Computed values

crystal & case & theory & remark & migration barrier (in all three dimensions) [eV] \\
\hline
GaAs (gallium arsenide) & F$_\text{i}$ migration, 1- charge state & RPA+ on r2SCAN's orbitals & not checked against measurements & 1.07 \\
3C-silicon carbide & interstitial vanadium diffusion, 2+ charge state, unpaired electrons: 3 & CCSD(T) embedded in RPA+ & If the spin changes on the way, to 1 unpaired electrons, the barrier in r2SCAN could be as low as 2.49 eV; If the spin changes on the way, to 1 unpaired electrons, the barrier in HSE06 could be as low as 2.58 eV; The program warned of embedding_open_shell_cut and embedding_orbital_count_uncertain; this method missed its lab check & 3.17 \\
anatase titanium dioxide & Ag$_\text{i}$ migration, 1+ charge state & HSE & this method missed its lab check & 0.83 \\